Calculated properties

Within r²SCAN, MgAg$_3$Ga$_2$ (Cmmm) is found to have a 4d orbital population per Ag atom (occupied states) of 9.8, an occupied Ag 4d band centre relative to E$_F$ of -5.32 eV, a 4s orbital population per Ga atom (occupied states) of 1.4, an occupied Ga 4s band centre relative to E$_F$ of -6.24 eV, a 4p orbital population per Ga atom (occupied states) of 2.6 and an occupied Ga 4p band centre relative to E$_F$ of -3.44 eV.
Ir2Zn (Cm) was studied in r²SCAN, where its 5d orbital population per Ir atom (occupied states) equals 8.0, its occupied Ir 5d band centre relative to E$_F$ equals -3.46 eV, its 3d orbital population per Zn atom (occupied states) equals 10 and its occupied Zn 3d band centre relative to E$_F$ equals -7.48 eV.
Within r²SCAN, Ni$_5$RhZn$_4$ (P4/mmm) is found to have a 3d orbital population per Ni atom (occupied states) of 9.0, an occupied Ni 3d band centre relative to E$_F$ of -1.85 eV, a 4d orbital population per Rh atom (occupied states) of 8.3, an occupied Rh 4d band centre relative to E$_F$ of -3.13 eV, a 3d orbital population per Zn atom (occupied states) of 10 and an occupied Zn 3d band centre relative to E$_F$ of -7.46 eV.
SrTl$_3$ (Pm$\bar{3}$m) was studied in r²SCAN, where its 6s orbital population per Tl atom (occupied states) equals 1.6, its occupied Tl 6s band centre relative to E$_F$ equals -6.14 eV, its 6p orbital population per Tl atom (occupied states) equals 1.9 and its occupied Tl 6p band centre relative to E$_F$ equals -2.14 eV.
La2NiPt3P4 (P-4m2) was studied in r²SCAN, where its 5d orbital population per Pt atom (occupied states) equals 8.8, its occupied Pt 5d band centre relative to E$_F$ equals -4.50 eV, its 3p orbital population per P atom (occupied states) equals 3.6 and its occupied P 3p band centre relative to E$_F$ equals -4.64 eV.
Within r²SCAN+rVV10, C$_{12}$H$_{14}$O$_2$S (P2$_1$) is found to have a 3p orbital population per S atom (occupied states) of 2.8 and a band center ε_3p − E$_{VBM}$ of occupied S states of -4.59 eV.
Within r²SCAN+U, FeTiMoO$_6$ (P4$_2$nm) is found to have a 2p orbital population per O atom (occupied states) of 4.9 and a band center ε_2p − E$_{VBM}$ of occupied O states of -3.97 eV.
Within r²SCAN+U, maricite sodium manganese phosphate (Pnma) is found to have a 3d orbital population per Mn atom (occupied states) of 5.2, a band center ε_3d − E$_{VBM}$ of occupied Mn states of -2.35 eV, a 3p orbital population per P atom (occupied states) of 1.1, a band center ε_3p − E$_{VBM}$ of occupied P states of -6.23 eV, a 2p orbital population per O atom (occupied states) of 5.1 and a band center ε_2p − E$_{VBM}$ of occupied O states of -3.98 eV.
Ba$_2$GaPuS$_5$ (Cmc2$_1$) was studied in r²SCAN+rVV10, where its 5f orbital population per Pu atom (occupied states) equals 5.3, its band center ε_5f − E$_{VBM}$ of occupied Pu states equals -0.58 eV, its 3p orbital population per S atom (occupied states) equals 4.9 and its band center ε_3p − E$_{VBM}$ of occupied S states equals -2.81 eV.
NaCd$_2$GaTe$_4$ (I$\bar{4}$2m) was studied in r²SCAN+rVV10, where its 4d orbital population per Cd atom (occupied states) equals 10, its band center ε_4d − E$_{VBM}$ of occupied Cd states equals -8.27 eV, its 4s orbital population per Ga atom (occupied states) equals 1.1, its band center ε_4s − E$_{VBM}$ of occupied Ga states equals -6.97 eV, its 4p orbital population per Ga atom (occupied states) equals 1.9 and its 5s orbital population per Te atom (occupied states) equals 1.8.
Sr3In2Sn (Cmmm) was studied in r²SCAN, where its 5p orbital population per Sn atom (occupied states) equals 3.7 and its occupied Sn 5p band centre relative to E$_F$ equals -1.45 eV.
Within r²SCAN, Ba$_3$Ag$_9$Ga$_2$ (Immm) is found to have a 5p orbital population per Ba atom (occupied states) of 6.0, an occupied Ba 5p band centre relative to E$_F$ of -13.84 eV, a 4d orbital population per Ag atom (occupied states) of 9.9, an occupied Ag 4d band centre relative to E$_F$ of -4.86 eV, a 4s orbital population per Ga atom (occupied states) of 1.6 and an occupied Ga 4s band centre relative to E$_F$ of -6.00 eV.
YZr$_5$O$_{12}$ (P1) was studied in r²SCAN, where its 4d orbital population per Y atom (occupied states) equals 1.1, its band center ε_4d − E$_{VBM}$ of occupied Y states equals -2.71 eV, its 4d orbital population per Zr atom (occupied states) equals 1.7, its band center ε_4d − E$_{VBM}$ of occupied Zr states equals -3.28 eV, its 2p orbital population per O atom (occupied states) equals 4.9 and its band center ε_2p − E$_{VBM}$ of occupied O states equals -2.25 eV.
Within r²SCAN+rVV10, C24H38N2O4 (P-1) is found to have a 2p orbital population per C atom (occupied states) of 2.9, a band center ε_2p − E$_{VBM}$ of occupied C states of -4.69 eV, a 1s orbital population per H atom (occupied states) of 0.6, a band center ε_1s − E$_{VBM}$ of occupied H states of -5.03 eV, a 2p orbital population per O atom (occupied states) of 4.7 and a band center ε_2p − E$_{VBM}$ of occupied O states of -2.42 eV.
Within r²SCAN, CoPtSn4 (R-3m) is found to have a 5p orbital population per Sn atom (occupied states) of 2.6 and an occupied Sn 5p band centre relative to E$_F$ of -3.92 eV.
Within r²SCAN, Ag2BiF6 (C2/m) is found to have a 4d orbital population per Ag atom (occupied states) of 9.6, a band center ε_4d − E$_{VBM}$ of occupied Ag states of -1.60 eV, a 6s orbital population per Bi atom (occupied states) of 1.9, a band center ε_6s − E$_{VBM}$ of occupied Bi states of -8.10 eV, a 6p orbital population per Bi atom (occupied states) of 0.9 and a band center ε_6p − E$_{VBM}$ of occupied Bi states of -4.77 eV.
Within r²SCAN, KNbV$_2$O$_8$ (Pnma) is found to have a 2p orbital population per O atom (occupied states) of 4.8 and a band center ε_2p − E$_{VBM}$ of occupied O states of -1.97 eV.
Within r²SCAN+rVV10, ordered Cs$_{0.25}$Li$_{0.75}$SnBr$_3$ (Im$\bar{3}$) is found to have a 5p orbital population per Cs atom (occupied states) of 6.0, a band center ε_5p − E$_{VBM}$ of occupied Cs states of -8.63 eV, a 5s orbital population per Sn atom (occupied states) of 1.9, a band center ε_5s − E$_{VBM}$ of occupied Sn states of -5.90 eV, a 5p orbital population per Sn atom (occupied states) of 1.5 and a 4p orbital population per Br atom (occupied states) of 5.5.
LaYRhPd (F$\bar{4}$3m) was studied in r²SCAN, where its 4d orbital population per Rh atom (occupied states) equals 8.4, its occupied Rh 4d band centre relative to E$_F$ equals -2.27 eV, its 4d orbital population per Pd atom (occupied states) equals 9.2 and its occupied Pd 4d band centre relative to E$_F$ equals -3.43 eV.
YMgAu$_2$ (P4/mmm) was studied in r²SCAN, where its 4d orbital population per Y atom (occupied states) equals 2.3, its occupied Y 4d band centre relative to E$_F$ equals -2.75 eV, its 5d orbital population per Au atom (occupied states) equals 9.7 and its occupied Au 5d band centre relative to E$_F$ equals -5.02 eV.
Ag$_4$Zn$_2$Al (Cmmm) was studied in r²SCAN, where its 4d orbital population per Ag atom (occupied states) equals 9.8, its occupied Ag 4d band centre relative to E$_F$ equals -5.10 eV, its 3d orbital population per Zn atom (occupied states) equals 10, its occupied Zn 3d band centre relative to E$_F$ equals -7.74 eV, its 3p orbital population per Al atom (occupied states) equals 3.1 and its occupied Al 3p band centre relative to E$_F$ equals -3.26 eV.
Within r²SCAN, BaNiSbH$_2$ (P6$_3$/mmc) is found to have a 5p orbital population per Ba atom (occupied states) of 6.0, an occupied Ba 5p band centre relative to E$_F$ of -13.07 eV, a 3d orbital population per Ni atom (occupied states) of 8.9, an occupied Ni 3d band centre relative to E$_F$ of -2.05 eV, a 5s orbital population per Sb atom (occupied states) of 1.8 and an occupied Sb 5s band centre relative to E$_F$ of -9.09 eV.
CsAgTe$_2$ (C2/m) was studied in r²SCAN+rVV10, where its 5p orbital population per Cs atom (occupied states) equals 6.0, its band center ε_5p − E$_{VBM}$ of occupied Cs states equals -8.98 eV, its 4d orbital population per Ag atom (occupied states) equals 9.9, its band center ε_4d − E$_{VBM}$ of occupied Ag states equals -4.35 eV, its 5s orbital population per Te atom (occupied states) equals 1.8 and its band center ε_5s − E$_{VBM}$ of occupied Te states equals -11.24 eV.
C7H11NNiO8 (P-1) was studied in r²SCAN+U+rVV10, where its 2p orbital population per N atom (occupied states) equals 3.6, its band center ε_2p − E$_{VBM}$ of occupied N states equals -4.72 eV, its 1s orbital population per H atom (occupied states) equals 0.5, its band center ε_1s − E$_{VBM}$ of occupied H states equals -6.73 eV, its 3d orbital population per Ni atom (occupied states) equals 8.2 and its band center ε_3d − E$_{VBM}$ of occupied Ni states equals -2.18 eV.
Within r²SCAN, AgHgVO$_4$ (C2) is found to have a 2p orbital population per O atom (occupied states) of 4.9 and a band center ε_2p − E$_{VBM}$ of occupied O states of -3.19 eV.
Within r²SCAN, LaZnTl (P6$_3$/mmc) is found to have a 5d orbital population per La atom (occupied states) of 2.2, an occupied La 5d band centre relative to E$_F$ of -1.95 eV, a 4f orbital population per La atom (occupied states) of 0.1, an occupied La 4f band centre relative to E$_F$ of -1.32 eV, a 3d orbital population per Zn atom (occupied states) of 10 and an occupied Zn 3d band centre relative to E$_F$ of -7.41 eV.
Within r²SCAN, YHf3Zr2N6 (C2/m) is found to have a 4d orbital population per Y atom (occupied states) of 1.7, an occupied Y 4d band centre relative to E$_F$ of -4.45 eV, a 5d orbital population per Hf atom (occupied states) of 2.2, an occupied Hf 5d band centre relative to E$_F$ of -4.90 eV, a 4d orbital population per Zr atom (occupied states) of 2.6 and an occupied Zr 4d band centre relative to E$_F$ of -3.80 eV.
Within r²SCAN+U, Sr$_3$NiInO$_6$ (P2$_1$/c) is found to have a 2p orbital population per O atom (occupied states) of 5.2 and a band center ε_2p − E$_{VBM}$ of occupied O states of -2.22 eV.
Within r²SCAN+rVV10, C$_9$H$_8$BrNO$_2$ (P$\bar{1}$) is found to have a 2p orbital population per C atom (occupied states) of 2.8, a band center ε_2p − E$_{VBM}$ of occupied C states of -4.68 eV, a 1s orbital population per H atom (occupied states) of 0.7, a band center ε_1s − E$_{VBM}$ of occupied H states of -5.31 eV, a 2p orbital population per O atom (occupied states) of 4.4 and a band center ε_2p − E$_{VBM}$ of occupied O states of -3.52 eV.
Within r²SCAN+rVV10, BaAgSn2S4 (Cmcm) is found to have a 5p orbital population per Sn atom (occupied states) of 1.7, a 3p orbital population per S atom (occupied states) of 4.9 and an occupied S 3p band centre relative to E$_F$ of -3.06 eV.
Within r²SCAN, La$_2$CoGe (P2$_1$/m) is found to have a 4s orbital population per Ge atom (occupied states) of 1.4, an occupied Ge 4s band centre relative to E$_F$ of -8.17 eV, a 4p orbital population per Ge atom (occupied states) of 3.0 and an occupied Ge 4p band centre relative to E$_F$ of -1.99 eV.
Within r²SCAN, Y$_8$As$_3$S$_4$ (C2/m) is found to have a 4d orbital population per Y atom (occupied states) of 2.1, a 4s orbital population per As atom (occupied states) of 1.5, an occupied As 4s band centre relative to E$_F$ of -11.42 eV, a 4p orbital population per As atom (occupied states) of 3.9, an occupied As 4p band centre relative to E$_F$ of -3.29 eV and a 3p orbital population per S atom (occupied states) of 4.7.